crystal, symmetry, method, result
NiPt2Sc4, R-3m, r²SCAN, shear modulus 45.5 GPa; Young's modulus 121 GPa; Poisson ratio 0.33; density 7.86 g/cm³; hydrostatic bulk modulus 116 GPa; universal anisotropy index 0.27
As3GeInZn, C222, r²SCAN, shear modulus 37 GPa; Young's modulus 92 GPa
GeHgNa2, P63/mmc, r2SCAN+rVV10, shear modulus 23 GPa; Young's modulus 57 GPa
Ag2Cu2Sn, P4/m, r2SCAN+rVV10, shear modulus 29 GPa; Young's modulus 81 GPa
Cu9Mg8Fe3Sb4O27, P-62m, r2SCAN+U, shear modulus 51 GPa; Young's modulus 137 GPa
Fe2Pt9Ga, P4/mmm, r²SCAN, shear modulus 87.2 GPa; Young's modulus 234 GPa; Poisson ratio 0.34; density 18.2 g/cm³; hydrostatic bulk modulus 246 GPa; universal anisotropy index 0.30
Au3Tl2Te2, I213, r2SCAN+rVV10, shear modulus 9 GPa; Young's modulus 25 GPa
LiMoO6P, P21/c, r²SCAN, shear modulus 38.0 GPa; Young's modulus 94.0 GPa; Poisson ratio 0.24; density 3.40 g/cm³; hydrostatic bulk modulus 53.0 GPa; universal anisotropy index 1.1
MgNi2O3, Immm, r2SCAN+U, shear modulus 117 GPa; Young's modulus 294 GPa; Poisson ratio 0.25; density 5.72 g/cm³; hydrostatic bulk modulus 197 GPa; universal anisotropy index 0.03
Sr3MgAu3, C2/m, r²SCAN, shear modulus 17.1 GPa; Young's modulus 45.0 GPa; Poisson ratio 0.31; density 7.31 g/cm³; hydrostatic bulk modulus 39.2 GPa; universal anisotropy index 0.69
BCa3N3, P4/mmm, r²SCAN, shear modulus 31 GPa; Young's modulus 82 GPa
Fe4MgO8Zn, R3m, r2SCAN+U, shear modulus 79 GPa; Young's modulus 207 GPa
BaSr2SnS4, Imma, r2SCAN+rVV10, shear modulus 30.0 GPa; Young's modulus 75.8 GPa; Poisson ratio 0.26; density 4.14 g/cm³; hydrostatic bulk modulus 53.6 GPa; universal anisotropy index 1.1
YAu8Al2, C2/m, r²SCAN, shear modulus 20.3 GPa; Young's modulus 57.6 GPa; Poisson ratio 0.42; density 14.3 g/cm³; hydrostatic bulk modulus 115 GPa
Hg2ZnTe3, Cc, r2SCAN+rVV10, shear modulus 17 GPa; Young's modulus 44 GPa
BaIrO4, P-1, r²SCAN, shear modulus 23 GPa; Young's modulus 63 GPa